DFT results

1. monoclinic Ca2 La1 Nb1 O6 (No. 7), Li_{Ca} defect, site 2a at 0.23 0.25 0.75, in the growth that favours it most: r2SCAN with HSE06 band edges (remark: further charges may be stable) formation energy E_f of the defect with charge -1 for a Fermi level at the top of the valence band 2.59 eV
2. In2SnS (I-42d): HSE06 V/N 31.0 Å³/atom
3. orthorhombic O1 Sn1 Sr1 Te1 (No. 62), negative charge carriers (e⁻): HSE06 + SOC S (900 K, doping 1e+18 cm⁻³) -724 μV K⁻¹, S (900 K, doping 1e+19 cm⁻³) -526 μV K⁻¹, S (900 K, doping 1e+20 cm⁻³) -330 μV K⁻¹, S (900 K, doping 1e+21 cm⁻³) -146 μV K⁻¹
4. monoclinic As2 B1 K2 Na1 (No. 12): r2SCAN+rVV10 shortest B–As bond length 1.87 Å, shortest Na–As bond length 2.93 Å, shortest K–B bond length 3.17 Å
5. CsBiF6 (R-3), interstitial F, in the growth that favours it most: r2SCAN with HSE06 band edges formation energy E_f of the defect with charge +1 for a Fermi level at the top of the valence band 0.40 eV, formation energy E_f of the defect with charge 0 for a Fermi level at the top of the valence band 1.86 eV, formation energy E_f of the defect with charge -1 for a Fermi level at the top of the valence band 5.09 eV
6. tetragonal As2 Fe2 Sr1 (No. 139), neutral V_{Fe} defect, Fe-rich: r2SCAN unrelaxed defect formation energy 0.66 eV, change in net magnetic moment 2.9 μB
7. rhombohedral Hg2 S3 Te1 Zn2 (No. 160): PBEsol V/N 24.5 Å³/atom
8. monoclinic B2 Ca1 H13 N3 (No. 14): HSE06 theoretical smallest direct band-gap energy Eg,dir 6.12 eV, theoretical band gap with SOC 6.04 eV